Simulation summary

Sc4SnS2 (space group Cmcm); r2SCAN meta-GGA; Sc 3d partial density of states at the Fermi level per eV per Sc atom: 0.89; Sn 5s partial density of states at the Fermi level per eV per Sn atom: 0.010; Sn 5p partial density of states at the Fermi level per eV per Sn atom: 0.25; S 3p partial density of states at the Fermi level per eV per S atom: 0.044
monoclinic ordered ZnTe₀.₅Se₀.₅ (space group Cm), substitutional N impurity at the Se site, Wyckoff position 2a (0.18, 0, 0.05); r2SCAN+rVV10 with HSE06 band edges; (0/-) CTL above the VBM: 0.05 eV; (0/-) CTL below the CBM: 2.05 eV